Calculated properties

crystal & symmetry & theory & result \\
\hline
MgAs2 & Pna21 & r²SCAN & unit cell volume 322.8 Å³; number of formula units Z 4 \\
Sr₅Ca₂ & C2/c & GGA-PBEsol & unit-cell volume 1368 Å³; number of formula units Z 4; volume per atom 48.85 Å³ \\
W₃Mo₃SnGe & R3 & PET-MAD-S 1.6 (machine-learned potential) & unit-cell volume (hexagonal axes) 381.3 Å³; number of formula units Z 3; volume per atom 15.89 Å³ \\
Ag₂Al₂SSe₃ & C2 & PET-OMat-S (machine-learned potential) & volume of the unit cell 388.5 Å³; number of atoms in the cell 16 \\
Mg₃Pd & Cmcm & GGA-PBE & unit cell volume (16 atoms) 322.6 Å³ \\
GaB₃N₂P₂ & Pmm2 & rVV10 & unit-cell volume (Z = 1) 112.4 Å³; volume per atom 14.05 Å³ \\
NbCoAs & Pnma & GGA-PBEsol & conventional cell volume 163.3 Å³; number of formula units Z 4 \\
RbNbCl₆ & R3̄ & DFT-LDA & unit cell volume (hexagonal axes, Z = 3) 579.4 Å³ \\
HfSn₂ & P6₂22 & GGA-PBEsol & cell volume V 196.2 Å³; number of atoms in the cell 9 \\
MgAl2GeN4 & I-42m & HSE & volume of the unit cell (16 atoms) 176.0 Å³; volume per atom 11.00 Å³ \\
NaFeGa₄O₈ & P2/m & r2SCAN+U & conventional cell volume (Z = 4) 595.8 Å³; volume per atom 10.64 Å³ \\
Sc₄PSeS₂ & P2/m & r²SCAN & unit cell volume (Z = 1) 149.9 Å³ \\
half-Heusler IrMnSb & - & GGA-PBE & cell volume V 233.9 Å³; number of atoms in the cell 12 \\
Zn2SSe & Cm & PET-OMAD-S (machine-learned potential) & volume of the conventional unit cell 332.1 Å³; number of atoms in the cell 16; volume per atom 20.76 Å³ \\
K₂SrCdSb₂ & P4̄m2 & MS2 & conventional cell volume (6 atoms) 219.5 Å³ \\
LiGeNO & Pmmn & HSE & cell volume (8 atoms) 68.82 Å³ \\
Zr₃TaC₂N₂ & R3̄m & r²SCAN & cell volume (hexagonal axes, Z = 3) 289.0 Å³ \\
Cd₄Te₃Se & P4̄3m & bond-order (force field) & unit-cell volume 258.5 Å³; number of atoms in the cell 8; volume per atom 32.32 Å³ \\
Nb₂Ni & P6₃/mmc & SCAN+rVV10 & cell volume V (6 atoms) 91.71 Å³ \\
UNiGa₅ & P4/mmm & r²SCAN & unit cell volume (7 atoms) 120.9 Å³; volume per atom 17.27 Å³ \\
Fe₅O₈ & Cc & r2SCAN+U & unit-cell volume 556.4 Å³; number of atoms in the cell 52 \\
ilmenite-type manganese metagermanate & - & SevenNet-l3i5 (machine-learned potential) & unit cell volume (hexagonal axes) 327.4 Å³; number of formula units Z 6; volume per atom 10.91 Å³ \\
TiWC & P3m1 & DFT-LDA & volume of the conventional unit cell 36.35 Å³; number of atoms in the cell 3 \\
fcc cesium & - & r2SCANh & cell volume 497.9 Å³; number of atoms in the cell 4 \\
K₃HTeO₅ & P1 & r2SCAN+rVV10 & volume of the conventional unit cell 161.9 Å³; number of formula units Z 1 \\
ScGaN2 & P3m1 & GGA-PBEsol & cell volume V 51.78 Å³; number of formula units Z 1 \\
InB₄NP₄ & R3m & DFT-LDA & unit-cell volume (hexagonal axes) 365.3 Å³; number of formula units Z 3 \\
zeta′-Au₅Sn & - & GGA-PBE & volume of the conventional unit cell (hexagonal axes, Z = 3) 340.6 Å³ \\
LaPrAg2O5 & Cm & GGA-PBEsol & volume of the conventional unit cell (Z = 2) 256.5 Å³; volume per atom 14.25 Å³ \\
CaMg₂Bi₂ & P3m1 & r²SCAN & unit-cell volume 152.4 Å³; number of atoms in the cell 5 \\
CuAu-ordered GaAlN2 & P-4m2 & GGA-PBE & unit-cell volume 44.84 Å³; number of formula units Z 1; volume per atom 11.21 Å³ \\
Mn₂HfSe₄ & Cmmm & r²SCAN & unit cell volume 318.6 Å³; number of formula units Z 2 \\